Simulation summary

We ran HSE06 on Cl(O) in amorphous Mg14.29Al28.57O57.14 (mean across sites) (remark: this method missed its lab check; a learned potential made the glass; only 1 of 6 sites gave a value) and found that its vertical charge transition level above the VBM, charge 0 to -1 is 5.28 eV and its vertical charge transition level below the CBM, charge 0 to -1 is -0.27 eV. We ran HSE06 on the point defect Ge_Ga in melt-quenched amorphous In0.1429Ga0.1429Zn0.1429O0.5714 (site-to-site average) (remark: this method missed its lab check; a learned potential made the glass; only 2 of 6 sites gave a value) and found that its vertical charge transition level above the VBM, charge -1 to 0 is 0.86 eV and its vertical charge transition level below the CBM, charge -1 to 0 is 1.92 eV.